Computed values

According to r²SCAN with spin-orbit coupling in second variation, tetragonal Fe$_{3}$Ge in I4/mmm has an orbital magnetic moment of the most magnetic atom (r2SCAN) of 0.063 Bohr magnetons.